At the HSE06 level, Ag2Mg(CO3)2 (C2/m, monoclinic) shows a calculated band gap of 3.0 eV.